First-principles data

CH8N4O4Te (P-1) was studied in r2SCAN+rVV10, where its volume of the unit cell (Z = 2) equals 328.3 Å³.